DFT results

## RbOsH2Cl8 (P-1)
r2SCAN+rVV10 shifted to the HSE06 gap results
refractive index at long wavelengths: 2.01
electronic permittivity: 4.02
refractive index at 589 nm: 2.25
birefringence at long wavelengths: 0.083
birefringence at 589 nm: 0.196
onset of direct absorption at 1 per μm: 2.32 eV

## β-glycine (C2H5O2N) (P21)
r2SCAN+rVV10 shifted to the HSE06 gap results
refractive index at long wavelengths: 1.61
electronic permittivity: 2.60
refractive index at 589 nm: 1.63
birefringence at long wavelengths: 0.179
birefringence at 589 nm: 0.189
Abbe number: 66

## Li2GeVO5 (P4/nmm)
r2SCAN+U shifted to the HSE06 gap results
refractive index at long wavelengths: 1.83
electronic permittivity: 3.33
refractive index at 589 nm: 1.85
birefringence at long wavelengths: 0.107
birefringence at 589 nm: 0.112
Abbe number: 42

## FrK2Ag3Sb2 (R-3m)
r2SCAN+rVV10 shifted to the HSE06 gap results
refractive index at long wavelengths: 2.88
electronic permittivity: 8.30
refractive index at 589 nm: 3.91
birefringence at long wavelengths: 0.075
birefringence at 589 nm: 0.035
onset of direct absorption at 1 per μm: 1.61 eV

## C19H24N4O2 (P1)
r2SCAN+rVV10 shifted to the HSE06 gap results
refractive index at long wavelengths: 1.71
electronic permittivity: 2.91
refractive index at 589 nm: 1.74
birefringence at long wavelengths: 0.225
birefringence at 589 nm: 0.249
Abbe number: 31

## TlPbFeF6 (P3)
r2SCAN+U shifted to the HSE06 gap results
refractive index at long wavelengths: 1.77
electronic permittivity: 3.14
refractive index at 589 nm: 1.81
birefringence at long wavelengths: 0.039
birefringence at 589 nm: 0.042
Abbe number: 29

## RbMn3AlO8 (Cm)
r2SCAN+U shifted to the HSE06 gap results
refractive index at long wavelengths: 2.32
electronic permittivity: 5.40
refractive index at 589 nm: 2.46
birefringence at long wavelengths: 0.156
birefringence at 589 nm: 0.171
Abbe number: 13

## RbI2Br (Cm)
r2SCAN+rVV10 shifted to the HSE06 gap results
refractive index at long wavelengths: 2.12
electronic permittivity: 4.50
refractive index at 589 nm: 2.31
birefringence at long wavelengths: 1.018
birefringence at 589 nm: 1.362
onset of direct absorption at 1 per μm: 2.88 eV

## C14H22Cu3O16S2 (P-1)
r2SCAN+rVV10 shifted to the HSE06 gap results
refractive index at long wavelengths: 1.65
electronic permittivity: 2.71
refractive index at 589 nm: 1.67
birefringence at long wavelengths: 0.172
birefringence at 589 nm: 0.191
Abbe number: 34

## Ba2MgIn2As4 (C2/m)
r2SCAN+rVV10 shifted to the HSE06 gap results
refractive index at long wavelengths: 3.30
electronic permittivity: 10.9
refractive index at 589 nm: 3.77
birefringence at long wavelengths: 0.167
birefringence at 589 nm: 0.530
onset of direct absorption at 1 per μm: 1.42 eV

## Na2CuBr4 (C2/m)
r2SCAN+rVV10 shifted to the HSE06 gap results
refractive index at long wavelengths: 1.84
electronic permittivity: 3.39
refractive index at 589 nm: 1.96
birefringence at long wavelengths: 0.206
birefringence at 589 nm: 0.320
onset of direct absorption at 1 per μm: 2.41 eV

## cesium hexafluorobromate(V) (R-3)
r2SCAN shifted to the HSE06 gap results
refractive index at long wavelengths: 1.70
electronic permittivity: 2.88
refractive index at 589 nm: 1.74
birefringence at long wavelengths: 0.006
birefringence at 589 nm: 0.004
Abbe number: 24

## magnesium monosulfide (Pmmn)
r2SCAN shifted to the HSE06 gap results
refractive index at long wavelengths: 1.92
electronic permittivity: 3.68
refractive index at 589 nm: 1.97
birefringence at long wavelengths: 0.041
birefringence at 589 nm: 0.046
Abbe number: 24
experiment: MgS (Fm-3m): refractive index = 2.271 (at 589 nm, 298 K); MgS (rock salt, Fm-3m): electronic permittivity = 5.1

## C22H24O16Sm2 (P-1)
r2SCAN+rVV10 shifted to the HSE06 gap results
refractive index at long wavelengths: 1.71
electronic permittivity: 2.92
refractive index at 589 nm: 1.74
birefringence at long wavelengths: 0.220
birefringence at 589 nm: 0.253
Abbe number: 27

## Na4Ba2SrAs4 (Immm)
r2SCAN+rVV10 shifted to the HSE06 gap results
refractive index at long wavelengths: 2.84
electronic permittivity: 8.04
refractive index at 589 nm: 3.11
birefringence at long wavelengths: 0.150
birefringence at 589 nm: 0.216
onset of direct absorption at 1 per μm: 0.94 eV

## La2SiO4(CO3) (P-1)
r2SCAN shifted to the HSE06 gap results
refractive index at long wavelengths: 1.80
electronic permittivity: 3.23
refractive index at 589 nm: 1.82
birefringence at long wavelengths: 0.084
birefringence at 589 nm: 0.088
Abbe number: 58

## K3Mg2CdCl9 (P-3m1)
r2SCAN+rVV10 shifted to the HSE06 gap results
refractive index at long wavelengths: 1.68
electronic permittivity: 2.83
refractive index at 589 nm: 1.70
birefringence at long wavelengths: 0.001
birefringence at 589 nm: 0.001
Abbe number: 45

## MgAl2S4 (Fd-3m)
r2SCAN shifted to the HSE06 gap results
refractive index at long wavelengths: 2.28
electronic permittivity: 5.19
refractive index at 589 nm: 2.35
Abbe number: 25
onset of direct absorption at 1 per μm: 4.35 eV
theoretical onset above band gap: 0.86 eV

## Li2InAlF6 (Imm2)
r2SCAN shifted to the HSE06 gap results
refractive index at long wavelengths: 1.58
electronic permittivity: 2.51
refractive index at 589 nm: 1.62
birefringence at long wavelengths: 0.008
birefringence at 589 nm: 0.015
Abbe number: 27

## AgSeO3 (C2/m)
r2SCAN+rVV10 shifted to the HSE06 gap results
refractive index at long wavelengths: 2.42
electronic permittivity: 5.84
birefringence at long wavelengths: 0.262
birefringence at 589 nm: 0.978
onset of direct absorption at 1 per μm: 1.61 eV

## Ra2BiCmO6 (C2/m)
r2SCAN shifted to the HSE06 gap results
refractive index at long wavelengths: 2.23
electronic permittivity: 4.96
refractive index at 589 nm: 2.42
birefringence at long wavelengths: 0.015
birefringence at 589 nm: 0.012
onset of direct absorption at 1 per μm: 2.47 eV

## Cs2TlIBr2 (I4/mmm)
r2SCAN shifted to the HSE06 gap with spin–orbit coupling results
refractive index at long wavelengths: 1.89
electronic permittivity: 3.57
refractive index at 589 nm: 1.98
birefringence at long wavelengths: 0.091
birefringence at 589 nm: 0.148
Abbe number: 11

## KMn4(PO4)3 (Pnma)
r2SCAN+U shifted to the HSE06 gap results
refractive index at long wavelengths: 1.65
electronic permittivity: 2.71
refractive index at 589 nm: 1.66
birefringence at long wavelengths: 0.010
birefringence at 589 nm: 0.011
Abbe number: 59

## K(NH3)2NH2 (C2221)
r2SCAN+rVV10 shifted to the HSE06 gap results
refractive index at long wavelengths: 1.57
electronic permittivity: 2.46
refractive index at 589 nm: 1.59
birefringence at long wavelengths: 0.071
birefringence at 589 nm: 0.088
Abbe number: 37

## Sr2InTaO6 (P21/c)
r2SCAN shifted to the HSE06 gap results
refractive index at long wavelengths: 1.97
electronic permittivity: 3.88
refractive index at 589 nm: 2.01
birefringence at long wavelengths: 0.008
birefringence at 589 nm: 0.009
Abbe number: 39

## HgNiCl5 (C2/c)
r2SCAN+U+rVV10 shifted to the HSE06 gap results
refractive index at long wavelengths: 2.37
electronic permittivity: 5.64
refractive index at 589 nm: 2.27
birefringence at long wavelengths: 0.336
birefringence at 589 nm: 0.565
onset of direct absorption at 1 per μm: 1.37 eV

## Rb2Cd2Si2O7 (P-31m)
r2SCAN shifted to the HSE06 gap results
refractive index at long wavelengths: 1.76
electronic permittivity: 3.10
refractive index at 589 nm: 1.78
birefringence at long wavelengths: 0.011
birefringence at 589 nm: 0.010
Abbe number: 52

## K5InO4 (Pmmn)
r2SCAN shifted to the HSE06 gap results
refractive index at long wavelengths: 1.68
electronic permittivity: 2.82
refractive index at 589 nm: 1.73
birefringence at long wavelengths: 0.031
birefringence at 589 nm: 0.035
Abbe number: 17

## FrBiSe2 (R-3m)
r2SCAN shifted to the HSE06 gap with spin–orbit coupling results
refractive index at long wavelengths: 3.14
electronic permittivity: 9.83
refractive index at 589 nm: 3.77
birefringence at long wavelengths: 0.327
birefringence at 589 nm: 0.531
onset of direct absorption at 1 per μm: 1.48 eV

## K6FeBr8 (I4/mmm)
r2SCAN+U+rVV10 shifted to the HSE06 gap results
refractive index at long wavelengths: 1.63
electronic permittivity: 2.67
refractive index at 589 nm: 1.66
Abbe number: 34
onset of direct absorption at 1 per μm: 4.69 eV
theoretical onset above band gap: 0.84 eV

## C5H4MgN2O5 (P21)
r2SCAN+rVV10 shifted to the HSE06 gap results
refractive index at long wavelengths: 1.71
electronic permittivity: 2.93
refractive index at 589 nm: 1.75
birefringence at long wavelengths: 0.271
birefringence at 589 nm: 0.307
Abbe number: 25

## ZnNi2O4 (I41/amd)
r2SCAN+U shifted to the HSE06 gap results
refractive index at long wavelengths: 2.58
electronic permittivity: 6.68
refractive index at 589 nm: 3.47
birefringence at long wavelengths: 0.278
birefringence at 589 nm: 0.713
onset of direct absorption at 1 per μm: 1.99 eV